* manganese(II) tungstate (I4_1md, #109): r²SCAN+U total spin moment 0.00 μB per formula unit
* intermetallic YAl$_2$ (No. 65): DFT-r2SCAN total spin moment 0.00 μB per formula unit